RuGe in Pm-3m | r2SCAN | volume of the unit cell (2 atoms) 27.28 Å³ | volume per atom 13.64 Å³
InGa₆N₇ in R3m, rhombohedral | PBEsol | volume of the unit cell (hexagonal axes, Z = 3) 500.8 Å³ | volume per atom 11.92 Å³
Na₃Sc₂SbSe₆ in C2/m, monoclinic | r2SCAN | volume of the unit cell 575.0 Å³ | number of formula units Z 2
Cd₂ZnSeSTe in Imm2, orthorhombic | Stillinger-Weber (force field) | volume of the unit cell (12 atoms) 321.3 Å³ | volume per atom 26.78 Å³
CaGe in Cmcm, orthorhombic | SevenNet-0 (machine-learned potential) | volume of the unit cell 200.8 Å³ | number of formula units Z 4
Pd₂NiTe₆ in P3̄1m, trigonal | PBEsol | volume of the unit cell 210.3 Å³ | number of formula units Z 1
Cu2CoRhO4 in P2/m | r2SCAN | volume of the unit cell (8 atoms) 85.76 Å³ | volume per atom 10.72 Å³
CaCeAg₄ in Imm2, orthorhombic | r2SCAN | volume of the unit cell 282.1 Å³ | number of formula units Z 2